At the r2SCAN meta-GGA level, hcp zirconium shows a conventional cell volume of 47.01 Å³ and a number of atoms in the cell of 2.

At the DFT (PBE) level, AgReO4 in I41/a shows a volume of the unit cell (24 atoms) of 359.2 Å³ and a volume per atom of 14.97 Å³.

According to PET-OMAD-S (machine-learned potential), rocksalt barium selenide has a cell volume (8 atoms) of 282.5 Å³.

According to r2SCAN+rVV10, C$_{12}$F$_{12}$ in P6$_3$/m, no. 176 has a unit cell volume of 556.3 Å³ and a number of atoms in the cell of 48.

According to HISS, AlN in P42/mnm has a cell volume V (Z = 4) of 85.21 Å³.

At the r2SCAN+rVV10 level, Tl$_2$SiSe$_3$ in P$\bar{1}$, no. 2 shows a unit-cell volume (12 atoms) of 343.6 Å³.

According to r2SCAN+U, Ba2CaCu2ZnO6 in P4/mmm has a unit cell volume of 186.2 Å³ and a number of formula units Z of 1.

At the PET-OMAD-S (machine-learned potential) level, TaNbSb$_2$ (tantalum niobium antimonide) in Imm2, no. 44 shows a volume of the unit cell of 165.8 Å³ and a number of formula units Z of 2.